Simulation summary

MnO₆SbSr₂ (No. 87); r2SCAN+U; C11 285 GPa; C12 89.5 GPa; C13 103 GPa; C33 200 GPa; C44 69.6 GPa; C66 104 GPa
NaSCN·2H₂O (No. 2); r2SCAN+rVV10; C24 -2.2 GPa; C25 0.3 GPa; C26 -0.2 GPa; C34 3.6 GPa; C35 2.1 GPa; C36 0.0 GPa
PtY₃Zn₃ (No. 44); r2SCAN; C44 33.0 GPa; C55 17.0 GPa; C66 41.3 GPa
CaLaS₄Sr₂ (No. 10); r2SCAN+rVV10; C46 17.7 GPa
Ge₄Ni₄Sc₂Zr (No. 71); r2SCAN; C44 86.0 GPa; C55 84.6 GPa; C66 97.4 GPa
Pd₃Pt₂Rh (No. 123); r2SCAN; C11 351 GPa; C12 131 GPa; C13 173 GPa; C33 262 GPa; C44 90.0 GPa; C66 43.0 GPa
La₂PPt₂Sb (No. 156); r2SCAN; C11 182 GPa; C12 108 GPa; C13 69.0 GPa; C33 121 GPa; C44 38.2 GPa; C14 2.3 GPa
Ca₂In₃Sn (No. 25); r2SCAN; C44 4.6 GPa; C55 32.7 GPa; C66 32.4 GPa